First-principles data

the strontium nickel antimonide SrNi5Sb2 (Immm) was studied in r²SCAN, where its N(E_F) with SOC equals 0.87 per eV per atom.

Within r²SCAN, KB4CN3 (P-6m2) is found to have a volume per atom of 14.2 A^3/atom.

Within HSE06, a film of I-42d ZnSnP2 (100) on F-43m InP (100), lattice match 2 (remark: not checked against measurements) is found to have an E_v(ZnSnP2) - E_v(InP) of 0.16 eV and an E_c(ZnSnP2) - E_c(InP) of 0.49 eV.

Within r²SCAN, the Y-Sc-Mg compound YScMg14 (P4/mmm) is found to have a reflectance at 450 nm of 71 %, a reflectance at 550 nm of 74 %, a reflectance at 633 nm of 77 % and a reflectance at 650 nm of 77 %.

Within r2SCAN+U, CuCr2O4H (P-6m2) is found to have a magnitude of the Cr quadrupole coupling constant of 5.17 MHz, a maximum chromium nuclear quadrupole resonance (NQR) frequency of 2.63 MHz, a V_zz(H) of 0.44 ×10²¹ V/m², a H-site field-gradient asymmetry parameter of 0.01, a magnitude of the H quadrupole coupling constant of 0.031 MHz and a maximum hydrogen nuclear quadrupole resonance (NQR) frequency of 0.023 MHz.

the chromium manganese nitride CrMn3N (Pmn2_1) was studied in r²SCAN, where its average atomic basin volume of chromium from Bader analysis equals 13.4 Å³, its average atomic basin volume of manganese from Bader analysis equals 12.9 Å³ and its average atomic basin volume of nitrogen from Bader analysis equals 9.9 Å³.

Within r²SCAN, AgGaGeO4(100) (I-4) (O-terminated, with O and AgGaGe beneath) is found to have a surface formation energy of 1.01 J/m².

the Ca-Y-Pt compound CaYPt (C2/m) was studied in r²SCAN, where its computed VBM–CBM gap equals 0.00 eV.

the Sr-Au-Ga compound SrAu2Ga2 (P4/nmm) was studied in r²SCAN, where its bulk modulus equals 77 GPa.

A neutral oxygen vacancy in copper vanadium oxide Cu11V6O26 (P-1) (2i, frac. coords. 0.27 0.6 0.28, μ_O at the O-rich limit) was studied in r²SCAN, where its E_f (unrelaxed) equals 2.63 eV and its total magnetic moment change ΔM equals 0.0 Bohr magnetons.

Within r²SCAN, AgAsO3 (Pnn2) is found to have a calculated density of 6.80 g/cm³, an energy above the convex hull of competing phases of 41 meV per atom and an atomisation energy per atom of 3.77 eV atom⁻¹.

Within r²SCAN, the Sr-Ag-Zn-Sn compound Sr2Ag3Zn4Sn (P-4m2) is found to have an average atomic basin volume of strontium from Bader analysis of 20.0 Å³, an average atomic basin volume of silver from Bader analysis of 25.3 Å³, an average atomic basin volume of zinc from Bader analysis of 19.3 Å³ and an average atomic basin volume of tin from Bader analysis of 27.9 Å³.

Within r²SCAN, the Ba-Zn-In compound Ba5Zn5In (P-6m2) is found to have an optical absorption per unit volume of a small spherical particle in water between 400 and 700 nm of 24 μm²/μm³ and an optical absorption per unit volume of a small spherical particle in water between 700 and 1350 nm of 5.4 μm²/μm³.

Within r2SCAN+U and HSE06, the manganese indium chromium oxide MnInCr2O6 (P1) is found to have an optical permittivity ε_opt of 5.07, an ε_ionic of 7.10, a refractive index n of 2.25, a linear birefringence of 0.142, a reflectance in the transparent region below the gap of 0.148 and a high-frequency polarizability α_∞ of 14.5 Å³ per formula unit.

Within r²SCAN, the Hf-Ta-W compound HfTaW4 (Cmmm) (lattice parameters set to TiTaW4 values) is found to have a ⟨d_NN⟩ of 2.719 Å and a mean distance d_avg of the 8 nearest atoms from the Hf site of 2.803 Å.

CsK2TeCl (Cmcm) was studied in r2SCAN+rVV10, where its effective mass of electrons equals 0.37 m₀.

Experimentally, ZnAl2O4 (spinel, Fd-3m) has a refractive index of 1.782 (at 589 nm). the zinc aluminum oxide ZnAl2O4 (Cmcm) was studied in HSE06+BSE, where its binding energy of the lowest Q = 0 exciton equals 0.560 eV, its E_opt (first bright exciton) equals 5.123 eV, its reflectivity at 589 nm equals 9.013 % and its refractive index at a wavelength of 589 nm equals 1.858.

the scandium yttrium oxide Sc3YO6 (R-3) was studied in SevenNet-l3i5+D3(BJ) (machine-learned potential), where its volume per atom equals 12.8 A^3/atom.

Y2GaTe (Cmcm) was studied in r2SCAN+rVV10 (remark: metallic, and in good metals electrons carry most of the heat), where its Pugh's ratio B/G equals 1.57, its longitudinal wave velocity equals 4.64 km/s, its transverse sound velocity equals 2.72 km/s, its Debye-averaged speed of sound equals 3.02 km/s, its T_Debye equals 303 K and its minimum lattice thermal conductivity κ_min equals 0.64 W/mK.

the barium calcium bismuth oxide BaCaBi4O8 (R3m) was studied in r²SCAN, where its valence-band hole effective mass within the ab plane equals 1.9 m₀ and its hole effective mass along the c axis equals 3.0 m₀.

the La-In compound La3In2 (Immm) was studied in PBEsol, where its volume per atom equals 30.5 A^3/atom.

Within r²SCAN, a neutral tantalum vacancy in lithium tantalum oxide Li3TaO4 (I-43m) (Ta-rich) is found to have a formation enthalpy of 14.10 eV.

CaCu5-type LaCu5(10-11) (Cu-terminated, with LaCu2 beneath) was studied in r²SCAN, where its E_vac − E_F equals 3.50 eV.

Within r2SCAN+rVV10, trigonal Se (absolute temperature 600 K) is found to have a lattice thermal conductivity along the a axis within a single 100 nm grain of 0.45 W/mK, a κ_L ∥ b (within one 100 nm grain) of 0.45 W/mK and a c-axis lattice thermal conductivity of a single 100 nm grain of 2.0 W/mK.